Within r2SCAN, HfTiCSe (space group P-3m1) is found to have an energy above hull of 13 meV/atom, a cohesive energy of 6.55 eV/atom, a states at Fermi level of 0.17 per eV per atom, an unenhanced Sommerfeld coefficient of 1.64 mJ/(mol K²), a density of 8.97 g/cm³ and a formation energy with spin-orbit coupling of -1.250 eV/atom.
Within r2SCAN, Ti2Mo (space group C2/m, monoclinic) is found to have an energy above hull of 0.0 meV/atom, a cohesive energy of 5.09 eV/atom, a states at Fermi level of 1.00 per eV per atom, an unenhanced Sommerfeld coefficient of 7.11 mJ/(mol K²) and a density of 6.50 g/cm³.
Within r2SCAN, Ce2TiReN6 (space group P21/c, monoclinic) is found to have an energy above hull of 55 meV/atom, a cohesive energy of 6.13 eV/atom, a states at Fermi level of 0.36 per eV per atom, an unenhanced Sommerfeld coefficient of 8.6 mJ/(mol K²), a density of 8.39 g/cm³ and a formation energy with spin-orbit coupling of -1.240 eV/atom.
Within r2SCAN, Ta2NbPt3 (space group Pmma) is found to have an energy above hull of 4 meV/atom, a cohesive energy of 7.26 eV/atom, a states at Fermi level of 0.47 per eV per atom, an unenhanced Sommerfeld coefficient of 6.66 mJ/(mol K²), a density of 17.82 g/cm³ and a formation energy with spin-orbit coupling of -0.696 eV/atom.
Na2RaPb4 (space group I4/mmm) was studied in r2SCAN, where its energy above hull equals 28 meV/atom, its cohesive energy equals 2.50 eV/atom, its states at Fermi level equals 0.42 per eV per atom, its unenhanced Sommerfeld coefficient equals 7.00 mJ/(mol K²), its density equals 7.89 g/cm³ and its formation energy with spin-orbit coupling equals -0.403 eV/atom.
Pd9Cu2Au (space group P4/mmm, tetragonal) was studied in r2SCAN, where its energy above hull equals 2 meV/atom, its cohesive energy equals 4.07 eV/atom, its states at Fermi level equals 1.15 per eV per atom, its unenhanced Sommerfeld coefficient equals 32.5 mJ/(mol K²), its density equals 12.14 g/cm³ and its formation energy with spin-orbit coupling equals -0.060 eV/atom.
A 2D form of MoReS3Se (space group P2/m, monoclinic) (2-layer) was studied in PBEsol+DMFT, where its electronic heat capacity coefficient γ equals 7.698 mJ/(mol K²).
Within r2SCAN, Mg2Ir3PtSn4 (space group P-4m2, tetragonal) is found to have an energy above hull of 258 meV/atom, a cohesive energy of 4.56 eV/atom, a states at Fermi level of 0.41 per eV per atom, an unenhanced Sommerfeld coefficient of 9.8 mJ/(mol K²), a density of 10.54 g/cm³ and a formation energy with spin-orbit coupling of -0.184 eV/atom.
TiMoVO6 (space group P42nm, tetragonal) was studied in PBEsol+DMFT, where its electronic heat capacity coefficient γ equals 30.078 mJ/(mol K²).
Within r2SCAN, Ba2PdGe2 (space group C2/m) is found to have an energy above hull of 81 meV/atom, a cohesive energy of 3.89 eV/atom, a states at Fermi level of 0.42 per eV per atom, an unenhanced Sommerfeld coefficient of 4.95 mJ/(mol K²) and a density of 6.01 g/cm³.
Cs2CaYbAs2 (space group P-4m2, tetragonal) was studied in r2SCAN+rVV10, where its energy above hull equals 6 meV/atom, its cohesive energy equals 3.08 eV/atom, its states at Fermi level equals 0.22 per eV per atom, its unenhanced Sommerfeld coefficient equals 3.06 mJ/(mol K²), its density equals 4.85 g/cm³ and its formation energy with spin-orbit coupling equals -1.051 eV/atom.
RuAg2Cu3 (space group P3m1) (+2.4% biaxial strain in the (0001) plane) was studied in PBEsol+DMFT, where its electronic heat capacity coefficient γ equals 14.712 mJ/(mol K²).
V4MnRu5 (space group P4/mmm, tetragonal) was studied in r2SCAN, where its energy above hull equals 13 meV/atom, its cohesive energy equals 5.66 eV/atom, its states at Fermi level equals 0.77 per eV per atom, its unenhanced Sommerfeld coefficient equals 18.1 mJ/(mol K²) and its density equals 9.40 g/cm³.
RuRh3 (space group P-6m2) was studied in PBEsol+DMFT, where its electronic heat capacity coefficient γ equals 14.972 mJ/(mol K²). As measured, Rh0.75Ru0.25 (alloy, Fm-3m) has a Sommerfeld coefficient of 4.385 mJ/(mol K²) (low-temperature specific heat).
NbS (space group P-6m2) was studied in PBEsol, where its lowest optical phonon at the zone centre (negative if imaginary) equals 364.8 cm⁻¹, its mean linear thermal expansion coefficient at 300 K equals 7.351 10⁻⁶/K, its thermal expansion coefficient across the c axis at 300 K equals 5.316 10⁻⁶/K, its thermal expansion coefficient along the c axis at 300 K equals 11.42 10⁻⁶/K, its mean Grüneisen parameter at 300 K equals 1.781 and its heat capacity at constant pressure at 300 K equals 44.96 J/(mol K).
La2V5Sb3 (space group Amm2, orthorhombic) was studied in PET-OMat, harmonic, on a structure that the potential relaxed and DFT didn't, where its ratio of the lowest phonon gap's upper edge to its lower (1 if there is no gap) by a learned potential equals 1, its zero-point energy by a learned potential equals 28.9 meV per atom and its vibrational entropy at 298 K by a learned potential equals 363 J/(mol K).
DyY3Ni2Ge6 (space group P6/mmm, hexagonal) was studied in PBEsol+DMFT, where its electronic heat capacity coefficient γ equals 11.22 mJ/(mol K²).
Y4Rh4PbSi3 (space group I4mm, tetragonal) was studied in PBEsol+DMFT, where its electronic heat capacity coefficient γ equals 17.27 mJ/(mol K²).
G-phase Ti6Ni7Al16 was studied in r2SCAN, quasi-harmonic to first order, at constant pressure, with the electrons' part, if any, where its heat capacity at constant pressure at 300 K by r2SCAN equals 647 J/(mol K).
Within PBEsol, Cu3VS2Te2 (space group Cmm2, orthorhombic) is found to have a lowest optical phonon at the zone centre (negative if imaginary) of 63.91 cm⁻¹, a mean linear thermal expansion coefficient at 300 K of 10.62 10⁻⁶/K, a mean Grüneisen parameter at 300 K of 0.773, a heat capacity at constant pressure at 300 K of 184.08 J/(mol K) and an entropy at 298.15 K of 259.04 J/(mol K).
Within r2SCAN, Ti8Sn2C3N3 (space group P-3m1, trigonal) is found to have an energy above hull of 39 meV/atom, a cohesive energy of 6.30 eV/atom, a states at Fermi level of 0.34 per eV per atom, an unenhanced Sommerfeld coefficient of 13.0 mJ/(mol K²), a density of 5.98 g/cm³ and a formation energy with spin-orbit coupling of -1.227 eV/atom.
Bi12O16(AsO4) (space group I23, cubic) was studied in r2SCAN, where its energy above hull equals 20 meV/atom, its cohesive energy equals 3.94 eV/atom, its states at Fermi level equals 0.17 per eV per atom, its unenhanced Sommerfeld coefficient equals 13.2 mJ/(mol K²), its density equals 8.90 g/cm³ and its formation energy with spin-orbit coupling equals -1.156 eV/atom.
RhPTe (space group P213, cubic) was studied in r2SCAN, where its lowest optical phonon at the zone centre (negative if imaginary) equals 115.2 cm⁻¹, its mean linear thermal expansion coefficient at 300 K equals 6.938 10⁻⁶/K, its mean Grüneisen parameter at 300 K equals 1.471, its heat capacity at constant pressure at 300 K equals 67.89 J/(mol K) and its entropy at 298.15 K equals 79.83 J/(mol K).
Within r2SCAN+DMFT at 600 K with a fixed double counting, La12Co6Al (space group Im-3, cubic) is found to have a magnetic ions' share of the states at the poorer edge of the gap by DMFT, taken as 0 if there is no gap or a wide band sets it of 0.00 % and an electronic heat capacity coefficient by DMFT of 36.3 mJ/(mol K²).
GaSb (space group R-3m) was studied in r2SCAN, where its lowest optical phonon at the zone centre (negative if imaginary) equals 35.99 cm⁻¹, its mean linear thermal expansion coefficient at 300 K equals 7.737 10⁻⁶/K, its thermal expansion coefficient across the c axis at 300 K equals 8.342 10⁻⁶/K, its thermal expansion coefficient along the c axis at 300 K equals 6.526 10⁻⁶/K, its mean Grüneisen parameter at 300 K equals 0.875 and its heat capacity at constant pressure at 300 K equals 47.94 J/(mol K). Experimentally, GaSb (F-43m) has a Grüneisen parameter of 0.75 (high-temperature value, thermal expansion) and a heat capacity of 48.5 J/(mol K) (298.15 K). Experimentally, GaSb (cubic, F-43m) has a linear thermal expansion coefficient of 6.1 10⁻⁶/K (single crystal, 300 K). Experimentally, GaSb (zincblende, F-43m) has a linear thermal expansion coefficient of 6.9 10⁻⁶/K (300 K).
Within PBEsol+DMFT, the (110) Mo3Cr surface (space group P4/mmm, tetragonal) (8.7-Å-thick slab) is found to have an electronic heat capacity coefficient γ of 12.860 mJ/(mol K²).
Within r2SCAN, Ti2Bi (space group I4/mmm, tetragonal) is found to have a volume at 300 K of 21.72 Å³/atom, a density at 300 K of 7.76 g/cm³, a static bulk modulus of 73 GPa, a bulk modulus at 0 K of 72 GPa, a bulk modulus at 300 K of 70 GPa and a heat capacity at constant pressure at 300 K of 72.9 J/(mol K).
Within r2SCAN, BaSrNbO4 (space group I4mm, tetragonal) is found to have an energy above hull of 56 meV/atom, a cohesive energy of 6.11 eV/atom, a states at Fermi level of 0.25 per eV per atom, an unenhanced Sommerfeld coefficient of 4.06 mJ/(mol K²) and a density of 5.90 g/cm³.
Within PBEsol+DMFT, LaCoAs (space group I41md) is found to have an electronic heat capacity coefficient γ of 12.993 mJ/(mol K²).
Within r2SCAN, Ba2Pt6ZnAs (space group C2/m) is found to have an energy above hull of 84 meV/atom, a cohesive energy of 4.95 eV/atom, a states at Fermi level of 0.36 per eV per atom, an unenhanced Sommerfeld coefficient of 8.6 mJ/(mol K²), a density of 12.01 g/cm³ and a formation energy with spin-orbit coupling of -0.658 eV/atom.
Within r2SCAN, YNiSb (space group P63mc, hexagonal) is found to have an energy above hull of 72 meV/atom, a cohesive energy of 4.69 eV/atom, a states at Fermi level of 0.09 per eV per atom, an unenhanced Sommerfeld coefficient of 0.66 mJ/(mol K²), a density of 7.29 g/cm³ and a formation energy with spin-orbit coupling of -0.917 eV/atom.
Within PET-OMAD-S (machine-learned potential), TaRh (space group P4/mmm, tetragonal) is found to have a lowest optical phonon at the zone centre (negative if imaginary) of 140.4 cm⁻¹, a mean linear thermal expansion coefficient at 300 K of 9.561 10⁻⁶/K, a thermal expansion coefficient across the c axis at 300 K of 9.262 10⁻⁶/K, a thermal expansion coefficient along the c axis at 300 K of 10.16 10⁻⁶/K, a mean Grüneisen parameter at 300 K of 2.591 and a heat capacity at constant pressure at 300 K of 48.94 J/(mol K).